{"compound": "SrYCoO4", "space_group": "C2", "method": "HSE06", "calculated direct gap E_g^dir [eV]": 3.02, "calculated band gap with SOC [eV]": 3.01}
{"compound": "Ba2ZnAsN", "space_group": "P2_1/m", "system": "at 300 K", "method": "r²SCAN+rVV10", "κ_L along a [W/m·K]": 2.1, "LTC along the b-axis [W/m·K]": 3.5, "lattice thermal conductivity κ_l in the c direction [W/m·K]": 1.9}
{"compound": "NaSc3S4(0001) surface", "space_group": "R-3m", "method": "PBEsol", "work function [eV]": 1.63}
{"compound": "Hf5PbSe8", "space_group": "C2/m", "method": "rVV10", "electronic DOS in a window of about ±0.4 eV centered on the Fermi energy [states/eV per atom]": 0.490}